- GdAgPb (P6_3/mmc): SevenNet-l3i5 (machine-learned potential) cell volume (Z = 2) 154.0 Å³
- Sb4Te5 (P-3m1): vdW-DF-cx cell volume 280.1 Å³, number of atoms in the cell 9
- GaZnInO4 (R3m): SevenNet-0 (machine-learned potential) cell volume (hexagonal axes, Z = 3) 255.3 Å³
- La3Ag2NiGa2Sn (Amm2): BEEF-vdW cell volume (18 atoms) 433.1 Å³
- AgHgH3 (Pm-3m): PET-MAD-S 1.6 (machine-learned potential) cell volume (Z = 1) 57.98 Å³
- C3Si2 (I4_1/amd): MACE-MPA-0 (machine-learned potential) cell volume 185.4 Å³, number of formula units Z 4, volume per atom 9.271 Å³
- 3R-WS2 (R3m): DFT (LDA) cell volume (hexagonal axes, 9 atoms) 153.6 Å³, volume per atom 17.07 Å³
- CaY3Se3 (Pm-3m): DFT (r2SCAN) cell volume 187.4 Å³, number of formula units Z 1
- Ag2ZnSnS4 (AZTS) (Pmc2_1): r2SCAN+SOC cell volume 369.4 Å³, number of atoms in the cell 16
- CuAuSn (I4/mmm): DFT (PBEsol) cell volume (12 atoms) 212.9 Å³
- NaIrSe2 (P-3m1): DFT (r2SCAN) cell volume (4 atoms) 82.08 Å³
- In3P2Sb (P3m1): DFT (PBEsol) cell volume (6 atoms) 169.8 Å³, volume per atom 28.30 Å³
- rock-salt KCl (Fm-3m): PET-OMAD-S (machine-learned potential) cell volume 243.2 Å³, number of atoms in the cell 8, volume per atom 30.40 Å³
- Ti3ZrO (Pm-3m): DFT (LDA) cell volume (Z = 1) 71.57 Å³
- Ti2Hf2O7 (C2/m): DFT (r2SCAN) cell volume 305.9 Å³, number of formula units Z 2
- Pb2CdSnTe4 (P-1): DFT (r2SCAN) cell volume (Z = 2) 520.8 Å³, volume per atom 32.55 Å³